According to r2SCAN+rVV10, monoclinic thallium magnesium uranium selenide (Tl3Mg2USe6) [C2/m] has a shortest U–Se distance of 2.76 angstrom, a shortest Mg–Se distance of 2.77 angstrom and a shortest Tl–Se distance of 3.26 angstrom.
At the r2SCAN+rVV10 level, BaSb<sub>2</sub>Te<sub>4</sub> [No. 43] shows a shortest Sb–Te distance of 2.86 angstrom and a shortest Ba–Te distance of 3.43 angstrom.
At the r2SCAN meta-GGA level, SrMgPd<sub>2</sub>Zn<sub>2</sub> [No. 164] shows a shortest Pd–Zn distance of 2.54 angstrom, a shortest Mg–Pd distance of 2.84 angstrom and a shortest Sr–Zn distance of 3.40 angstrom.
According to r2SCAN meta-GGA, Y<sub>2</sub>NiRu [No. 123] has a shortest Y–Ru distance of 2.92 angstrom and a shortest Y–Ni distance of 2.93 angstrom.
At the r2SCAN+rVV10 level, U<sub>2</sub>H<sub>2</sub>I<sub>3</sub>Br [No. 156] shows a shortest U–H distance of 2.35 angstrom, a shortest U–Br distance of 3.03 angstrom, a shortest H–I distance of 3.18 angstrom and a shortest U–I distance of 3.21 angstrom.
At the r2SCAN meta-GGA level, UCoAl [No. 189] shows a shortest Co–Al distance of 2.51 angstrom and a shortest U–Co distance of 2.80 angstrom.
According to r2SCAN+rVV10, NaPuCl<sub>6</sub> [No. 162] has a shortest Pu–Cl distance of 2.52 angstrom and a shortest Na–Cl distance of 2.82 angstrom.
According to r2SCAN+rVV10, Cs<sub>2</sub>Rb<sub>3</sub>CuSb<sub>2</sub> [No. 166] has a shortest Cu–Sb distance of 2.49 angstrom, a shortest Rb–Sb distance of 3.66 angstrom, a shortest Cs–Cu distance of 3.67 angstrom and a first-neighbor distance r(Rb–Rb) of 3.87 angstrom.
According to r2SCAN+rVV10, Ag<sub>2</sub>MnP<sub>2</sub>S<sub>6</sub> [No. 15] has a shortest P–S distance of 2.03 angstrom, a shortest Ag–S distance of 2.47 angstrom and a shortest Mn–S distance of 2.56 angstrom.
According to r2SCAN+U, monoclinic copper ruthenium fluoride (Cu3RuF8) [P21] has a shortest Cu–F distance of 1.90 angstrom and a shortest Ru–F distance of 1.96 angstrom.
At the r2SCAN meta-GGA level, Mg<sub>2</sub>NiPdGe<sub>2</sub> [No. 72] shows a shortest Ni–Ge distance of 2.41 angstrom, a shortest Pd–Ge distance of 2.58 angstrom and a shortest Mg–Ge distance of 2.74 angstrom.
According to r2SCAN meta-GGA, Hf<sub>2</sub>Fe [No. 140] has a shortest Hf–Fe distance of 2.68 angstrom.
At the r2SCAN meta-GGA level, Hf<sub>4</sub>C<sub>2</sub>AsTe [No. 187] shows a shortest Hf–C distance of 2.33 angstrom, a shortest Hf–As distance of 2.72 angstrom and a shortest Hf–Te distance of 2.93 angstrom.
At the r2SCAN+rVV10 level, CsLuCuSe3 [P21/m] shows a shortest Cu–Se distance of 2.41 angstrom, a shortest Lu–Se distance of 2.76 angstrom and a shortest Cs–Se distance of 3.57 angstrom.
According to r2SCAN meta-GGA, LaCu<sub>4</sub> [No. 139] has a first-neighbor distance r(Cu–Cu) of 2.41 angstrom and a shortest La–Cu distance of 3.18 angstrom.
At the r2SCAN meta-GGA level, Mg<sub>4</sub>IrCu [No. 97] shows a shortest Ir–Cu distance of 2.69 angstrom and a shortest Mg–Ir distance of 2.69 angstrom.